First-principles data

## AlTe6Ti3 (space group R-3)
PET-OMat-S (machine-learned potential) results
remark: without LO-TO splitting
maximum zone-center phonon frequency (no LO-TO splitting): 259 cm^-1

## K5Cd3F12 (space group P-62m)
r2SCAN results
Fermi-level DOS projected onto Cd 4d orbitals (per eV per Cd atom): 0.67
Fermi-level DOS projected onto F 2p orbitals (per eV per F atom): 0.71

## Ag2GeHgSe2Te2 (space group C2), (001)-oriented surface, top layer a half layer of Hg, then Te, from the bulk band edges
r2SCAN+rVV10 results
surface electron affinity χ: 4.80 eV

## RbMnInCl4 (space group P21/m)
r2SCAN+U+rVV10 results
average partial charge on rubidium by Bader partitioning: 0.88 e
average partial charge on manganese by Bader partitioning: 1.39 e
average partial charge on indium by Bader partitioning: 0.77 e
average partial charge on chlorine by Bader partitioning: -0.76 e

## Er2Fe12P7 (space group Pm)
r2SCAN results
average volume per atom: 12.7 Å3/atom

## AuO32Zr15 (space group I-42m), (111)-oriented surface
r2SCAN results
remark: may be polar
γ_surf: 1.20 J/m^2

## chalcopyrite cadmium tin diarsenide, -1.5% biaxial strain in the (100) plane, other dimensions held
PBEsol results
E_strain: 4.869 meV per atom
mean biaxial stress (tension positive): -1.924 GPa

## GaRhTiZn (space group I-4m2)
HSE06 results
calculated band gap E_g: 0.20 eV